First-principles data

Compound; Space group; Method; Result
ThPtAs; P3m1; r²SCAN; "colour CIELAB (L*) 72; colour CIELAB (a*) 2; colour CIELAB (b*) 2; colour CIELAB (C*) 3"
cobalt hexafluorosilicate; R-3; r2SCAN+U; "rms displacement along one axis at 0 K (Co) 0.042 Å; rms displacement along one axis at 0 K (Si) 0.042 Å; rms displacement along one axis at 0 K (F) 0.060 Å"